Computed values

- monoclinic K₂MnF₅·H₂O (space group P2₁/m): r2SCAN+U hole mass (along b) 1.2 m_e
- Tb2DyYN4 (space group P2/m): r²SCAN hole mass (along b) 0.48 m_e, hole mass (across that direction) 0.50 m_e
- Tl2SrMgCl6 (space group R-3): r2SCAN+rVV10 hole mass (in the ab plane) 3.8 m_e, hole mass (along c) 2.0 m_e
- rhombohedral CsFeC₂O₆ (space group R3̄): r2SCAN+U hole mass (in the ab plane) 3.6 m_e
- monoclinic C₁₂H₁₆N₆O₆ (space group P2₁/c): r2SCAN+rVV10 hole mass (at 9° from c) 2.3 m_e, hole mass (at 9° from the normal to the bc plane) 10 m_e
- orthorhombic C₅H₁₁NO₂ (space group Pnma): r2SCAN+rVV10 hole mass (along a) 20 m_e, hole mass (along c) 22 m_e, hole mass (along b) 48 m_e
- KReH2Cl8 (space group P-1): r2SCAN+rVV10 hole mass (at 2° from a) 1.9 m_e, hole mass (at 10° from b) 15 m_e
- orthorhombic yttrium sulfide (Y₂S₃) (space group Pnma): r²SCAN hole mass (along c) 0.48 m_e, hole mass (along a) 0.92 m_e, hole mass (along b) 1.8 m_e